Computed values

At the r2SCAN, initial state alone level, titanium oxide sulfate [P4/n] (element: O) shows a mean initial-state estimate of the O 1s binding energy of 526.97 eV and a range of the initial-state estimates of O 1s over the sites of 1.16 eV. At the PET-OMAD-S (machine-learned potential) level, L12 TaIr3 [Pm-3m] shows a shear modulus (Hill average) of 205.4 GPa, a Young's modulus (Hill average) of 508.4 GPa, an elastic constant C11 of 528.1 GPa, an elastic constant C12 of 220.5 GPa, an elastic constant C44 of 249.3 GPa and a Poisson's ratio (Hill average) of 0.238. According to r2SCAN+U, CsMnO2 [C2/c] has a volume of 23.7 Å³ per atom. According to r²SCAN, Pb3Mo2F12 [P-6] has a calculated band gap of 2.64 eV. Measurements on NbN (phase not stated) find a formation enthalpy of -236.4 kJ/mol (298.15 K). According to PBE, niobium(III) nitride [P63mc] (remark: doubtful: it includes the strain energy of another functional's geometry) has a formation energy of -0.78 eV per atom. According to r2SCAN with independent particles and HSE06's gap, at long wavelengths, NASICON-type NaTi2(AsO4)3 has a long-wave birefringence by independent particles of 0.001 and a long-wave refractive index by independent particles of 1.83. At the r²SCAN level, BaFeON [Cmce] shows a largest atomic moment of 3.18 μB, a magnetisation of 0.00 T and a lead of parallel spins over the best other order of -476 meV per magnetic atom. According to LDA, CoAl3 [Pm-3m] (+1.2% uniaxial strain along [111]) has a density of states within about 0.2 eV of the Fermi level of 0.383 states/eV per atom, a mean Fermi velocity of 5.482 10⁵ m/s, an energy relative to the unstrained cell of 1.093 meV/atom and a uniaxial stress, positive in tension of 2.155 GPa. At the r2SCAN with independent particles and HSE06's gap, at 589 nm level, gallium antimonate [Cmmm] (gap: HSE06, wavelength: 589, thickness: 500) shows a refractive index at 589 nm, if that lies below the direct gap of 1.97 and a birefringence at 589 nm, if that lies below the direct gap of 0.087. According to LDA, SnB3 [R-3m] has a formation energy of 0.57 eV per atom. According to PBE+D3, a free-standing 2D crystal of 1T-stannic selenide (2-layer-thick film) has a cleavage energy of 0.35 J/m². At the r²SCAN level, Lu3PdPt2Sn3 [P-62m] shows a formation energy of -1.06 eV per atom. At the PET-OMAD-S (machine-learned potential) level, Ru2MoNi [P-6m2] (remark: without LO-TO splitting) shows a highest zone-center phonon frequency of 246 cm⁻¹. According to SevenNet-l3i5 (machine-learned potential), TaWMo2 [F-43m] (remark: without LO-TO splitting) has a highest zone-center phonon frequency of 160 cm⁻¹. At the phonons alone in PBEsol, at 300 K level, Hf4C3N [Pm-3m] shows a mean free path of electrons at 300 K of 12.8 nm. At the PBEsol level, BaPbSe2 [P4/mmm] shows a bulk modulus of 45 GPa. According to r²SCAN, Mg4PdPt3 [P4/mmm] has a volume of 15.5 Å³ per atom. According to PBEsol, Pb2CdS3 [P-3m1] has a hole mass (harmonic mean over directions) of 0.435 m_e, a shear modulus (Hill average) of 26.50 GPa, a Young's modulus (Hill average) of 70.30 GPa, an elastic constant C11 of 98.96 GPa and an elastic constant C12 of 51.32 GPa. At the PBEsol+D3(BJ) level, Na2In [I4/mcm] shows a volume of 28.7 Å³ per atom. According to r²SCAN, monoclinic Nb6C5 [C2/m] has a centre of the filled Nb d states of -4.08 eV. At the r2SCAN+rVV10 level, ThOsC6 [P6/mmm] shows a volume of 12.1 Å³ per atom. In experiments on MgSe (zinc blende, F-43m), the band gap is 4.05 eV (300 K). At the PBEsol level, rock-salt MgSe [Fm-3m] shows a calculated band gap of 1.77 eV. Experimentally, Ge (Fd-3m) has a shear modulus of 54.5 GPa (isotropic aggregate from single-crystal elastic data) and a Young's modulus of 132 GPa. At the PET-OMAD-S (machine-learned potential) level, 4H-germanium shows a shear modulus (Hill average) of 40.67 GPa, a Young's modulus (Hill average) of 100.2 GPa, an elastic constant C11 of 119.0 GPa, an elastic constant C12 of 37.38 GPa, an elastic constant C13 of 29.36 GPa and an elastic constant C33 of 131.1 GPa. Measurements on PbI2 (CdI2 type, P-3m1) find a density of 6.211 g/cm³ (X-ray density). Measurements on PbI2 (P-3m1) find a cohesive energy of 2.02 eV per atom (heats of formation). At the r2SCAN+rVV10 level, plumbous iodide [Fm-3m] shows a density of 6.31 g/cm³, an energy above competing phases of 113 meV/atom and a cohesive energy of 2.62 eV/atom.